First-principles data

MnFePtPd5 [Pmmm] was studied in SevenNet-0 (machine-learned potential), where its unit-cell volume equals 119.6 Å³ and its number of formula units Z equals 1.
Within DFT (r2SCAN), monoclinic KNiSnO₄ [#3] is found to have a unit-cell volume (14 atoms) of 203.8 Å³.
SrCl2 [P63/mmc] was studied in DFT (r2SCAN), where its unit-cell volume equals 150.8 Å³ and its number of atoms in the cell equals 6.
Within PET-OMat-S (machine-learned potential), orthorhombic Mn₃Pd₂Ni [#74] is found to have a unit-cell volume of 341.0 Å³ and a number of formula units Z of 4.